## monoclinic RuCoIrNiSi<sub>8</sub> in P2/m
DFT-PBE results
volume of the unit cell: 170.8 Å³
number of formula units Z: 1
volume per atom: 14.23 Å³

## orthorhombic TaNbBi<sub>2</sub> in Imm2
PW91 results
unit cell volume: 189.3 Å³
number of formula units Z: 2
volume per atom: 23.66 Å³

## CsPbBr3 in I4/mcm
HISS results
unit cell volume: 810.3 Å³
number of atoms in the cell: 20

## tetragonal AgCu<sub>2</sub>AsTe<sub>4</sub> in I-42m
DFT-r2SCAN results
conventional cell volume (Z = 2): 448.3 Å³

## monoclinic NaCaPd<sub>2</sub>Si in C2
DFT-r2SCAN results
volume of the unit cell (Z = 4): 412.0 Å³
volume per atom: 20.60 Å³

## rhombohedral AgCuAl<sub>2</sub> in R3m
EAM (force field) results
volume of the conventional unit cell (hexagonal axes, Z = 3): 188.0 Å³
volume per atom: 15.67 Å³

## orthorhombic Sc<sub>2</sub>MgNb in Cmmm
DFT-r2SCAN results
volume of the unit cell (Z = 2): 175.6 Å³
volume per atom: 21.95 Å³

## trigonal Ca<sub>2</sub>MgS<sub>3</sub> in P-3m1
DFT-r2SCAN results
cell volume V (6 atoms): 127.5 Å³

## rhombohedral LiVF<sub>3</sub> in R3c
r2SCAN+U results
volume of the conventional unit cell (hexagonal axes): 326.4 Å³
number of atoms in the cell: 30

## Mg2CdTe3 in Cmc21
r2SCAN+rVV10 results
unit-cell volume (Z = 4): 811.0 Å³
volume per atom: 33.79 Å³

## cubic KFeO<sub>3</sub> in Pm-3m
rev-vdW-DF2 results
unit cell volume: 55.17 Å³
number of atoms in the cell: 5

## trigonal CdZn<sub>2</sub>SeTe<sub>2</sub> in P3m1
DFT-r2SCAN results
volume of the unit cell (Z = 1): 172.0 Å³
volume per atom: 28.66 Å³

## tetragonal Cd<sub>2</sub>HgSeTe<sub>2</sub> in I-4m2
Stillinger-Weber (force field) results
unit-cell volume (Z = 2): 380.4 Å³
volume per atom: 31.70 Å³

## monoclinic Na<sub>2</sub>Hg<sub>3</sub>SnBi<sub>4</sub> in Cm
DFT-r2SCAN results
unit-cell volume (Z = 2): 642.2 Å³
volume per atom: 32.11 Å³

## monoclinic In<sub>6</sub>As<sub>5</sub>Sb in Cm
PET-OMAD-S (machine-learned potential) results
cell volume: 702.2 Å³
number of formula units Z: 2

## matlockite-type BaClF in P4/nmm
revPBE+D3 results
unit cell volume: 141.8 Å³
number of formula units Z: 2
volume per atom: 23.64 Å³

## rhombohedral NdMo<sub>6</sub>S<sub>8</sub> in R-3
DFT-PBEsol results
conventional cell volume (hexagonal axes): 798.4 Å³
number of formula units Z: 3

## tetragonal BaCdO<sub>2</sub> in P4/mmm
MACE-MPA-0 (machine-learned potential) results
unit-cell volume: 72.01 Å³
number of formula units Z: 1

## tetragonal Ga<sub>2</sub>SiO in I-42d
DFT-r2SCAN results
unit cell volume: 265.4 Å³
number of formula units Z: 4
volume per atom: 16.59 Å³

## GaNaTe2 in I-42d, No. 122
DFT-r2SCAN results
unit cell volume: 541.9 Å³
number of formula units Z: 4

## orthorhombic ZrWB<sub>4</sub> in Immm
PET-OMat-S (machine-learned potential) results
cell volume V: 113.6 Å³
number of atoms in the cell: 12
volume per atom: 9.469 Å³

## tetragonal Zr<sub>4</sub>Cu<sub>3</sub> in I4/mmm
EAM (force field) results
cell volume V: 256.4 Å³
number of atoms in the cell: 14

## cubic ScMgZn<sub>4</sub> in F-43m
DFT-r2SCAN results
unit-cell volume (Z = 4): 391.4 Å³

## Zn9Ni2Tb in I41/amd, No. 141
DFT-r2SCAN results
cell volume V: 694.6 Å³
number of formula units Z: 4